At the DFT-r2SCAN level, Ba₂Pt₄InGe₃ [P4̄m2] shows a principal EFG component Vzz at the Ba site of 2.60 ×10²¹ V/m², an EFG asymmetry (Ba) of 0.86, a Ba quadrupolar coupling magnitude of 14.9 MHz, a frequency of the uppermost Ba NQR line of 8.28 MHz and an EFG asymmetry (In) of 0.00.
According to DFT-r2SCAN, Ga4Al3 [P63/m] has a principal EFG component Vzz at the Al site of 0.83 ×10²¹ V/m², an EFG asymmetry (Al) of 0.34, an Al quadrupolar coupling magnitude of 2.93 MHz and a frequency of the uppermost Al NQR line of 0.859 MHz.